Computed values

formula	space group	method	minimum Γ-point optical phonon frequency using r2SCAN with a Hubbard U correction (imaginary modes negative) [cm-1]	r2SCAN+U maximum zone-center phonon frequency without the nonanalytic correction [cm-1]	lowest phonon frequency at cell-doubling wave vectors (r2SCAN+U, negative if imaginary) [cm-1]	r2SCAN+U most negative phonon frequency (0 if no imaginary modes) [cm-1]	highest lattice vibrational frequency from r2SCAN with a Hubbard U correction [cm-1]	average phonon frequency (r2SCAN+U) [cm-1]
AlVO3	R3c	harmonic phonons (r2SCAN+U, with PBEsol+U's Born charges)	241	714	165	0	751	433